orthorhombic GeVO4 in Cmmm, #65 | r2SCAN+U | bulk modulus 262 GPa
trigonal platinum diselenide (0001)/tetragonal germanium dioxide (110) junction | r2SCAN+rVV10 (remark: this method failed a lab check: work of separation) | work of separation 0.368 J/m²
monoclinic ZrHfSrBaO6 in P2_1, #4, electrons | HSE06 + spin-orbit coupling | Seebeck coefficient at 600 K (doping 1e+18 per cm³) -604 μV/K | Seebeck coefficient at 600 K (doping 1e+19 per cm³) -408 μV/K | Seebeck coefficient at 600 K (doping 1e+20 per cm³) -228 μV/K | Seebeck coefficient at 600 K (doping 1e+21 per cm³) -95 μV/K
α-Mg3Sb2(0001)/rhombohedral iron borate (0001) junction | r2SCAN+rVV10 | work of separation 1.72 J/m² | shortest distance across 1.94 Å